r2SCAN gives BaO3Te (space group #4) a unit-cell volume of 703.5 Å³ and a number of atoms in the cell of 30.
r2SCAN gives BeGa2P4Sn (space group #82) a unit-cell volume of 321.6 Å³ and a number of atoms in the cell of 16.